r²SCAN predicts that Cu3Ag in P4/mmm has a unit cell volume of 103.5 Å³, a number of atoms in the cell of 8 and a volume per atom of 12.94 Å³. r²SCAN gives PdGdLaTe3 in Cmcm a unit cell volume of 693.8 Å³ and a number of formula units Z of 4. MACE-MPA-0 (machine-learned potential) predicts that La2O in P63mc has a unit cell volume (6 atoms) of 145.0 Å³. r²SCAN gives Al2B4As3Sb3 in P3m1 a unit cell volume of 227.7 Å³, a number of formula units Z of 1 and a volume per atom of 18.98 Å³. PET-MAD-S 1.6 (machine-learned potential) predicts that In2GaP3 in Imm2 has a unit cell volume of 285.3 Å³ and a number of formula units Z of 2. r²SCAN gives cubic CdCsCl3 in Pm-3m a unit cell volume (Z = 1) of 145.5 Å³. PBEsol predicts that WLuBa2O6 in C2/m has a unit cell volume of 283.6 Å³ and a number of atoms in the cell of 20. r²SCAN predicts that CoLiCl3 in R3c has a unit cell volume (hexagonal axes) of 562.5 Å³, a number of atoms in the cell of 30 and a volume per atom of 18.75 Å³. vdW-DF-C09 predicts that Ti5Al2C3 in R-3m has a unit cell volume (hexagonal axes, 30 atoms) of 391.2 Å³. PET-OMat-S (machine-learned potential) predicts that Zn2La3Si in Cmmm has a unit cell volume (Z = 2) of 315.1 Å³. MACE-MPA-0 (machine-learned potential) predicts that Al5NiCuCo2Ru in Amm2 has a unit cell volume (Z = 2) of 248.3 Å³. EAM (force field) gives Pd2Au8Ag in C2/m a unit cell volume of 363.1 Å³, a number of atoms in the cell of 22 and a volume per atom of 16.51 Å³.